DFT results

We ran r2SCAN on hexagonal ordered SrCuSb₀.₅As₀.₅ in P6̄m2, no. 187 and found that its magnitude of e²qQ/h at the Sb site is 4.29 MHz, its highest nuclear quadrupole resonance frequency of antimony is 1.29 MHz, its principal component of the electric field gradient at the arsenic site is -8.30 ×10²¹ V/m², its asymmetry parameter η of the As EFG tensor is 0.00, its magnitude of e²qQ/h at the As site is 62.4 MHz and its highest nuclear quadrupole resonance frequency of arsenic is 31.2 MHz. When tetragonal Sc₂Mg₂Zn in I4/mmm, no. 139 is calculated with r2SCAN, the magnitude of e²qQ/h at the Mg site is 0.397 MHz, the highest nuclear quadrupole resonance frequency of magnesium is 0.119 MHz, the principal component of the electric field gradient at the zinc site is 1.13 ×10²¹ V/m², the asymmetry parameter η of the Zn EFG tensor is 0.00, the magnitude of e²qQ/h at the Zn site is 3.32 MHz and the highest nuclear quadrupole resonance frequency of zinc is 0.997 MHz. When tetragonal TiTaMn₂Ir₂Al₂ in P4̄m2, no. 115 is calculated with r2SCAN, the magnitude of e²qQ/h at the Ta site is 107 MHz, the highest nuclear quadrupole resonance frequency of tantalum is 22.2 MHz, the principal component of the electric field gradient at the manganese site is -5.45 ×10²¹ V/m², the asymmetry parameter η of the Mn EFG tensor is 0.80, the magnitude of e²qQ/h at the Mn site is 43.4 MHz and the highest nuclear quadrupole resonance frequency of manganese is 11.9 MHz.